{"formula": "Mg2In3As3Te2", "sg": "Imm2", "xc": "r²SCAN+rVV10", "unit cell volume [Å³]": 601.0, "number of atoms in the cell": 20}
{"formula": "Pt3ZnSO5", "sg": "Pm", "xc": "GGA-PBE", "unit cell volume [Å³]": 127.0, "number of atoms in the cell": 10}
{"formula": "AgSbI4", "sg": "C2/c", "xc": "r²SCAN+rVV10", "unit cell volume [Å³]": 890.6, "number of atoms in the cell": 24, "volume per atom [Å³]": 37.11}
{"formula": "Cs3O(CN)", "sg": "R3c", "xc": "r²SCAN", "unit cell volume (hexagonal axes, Z = 6) [Å³]": 1113}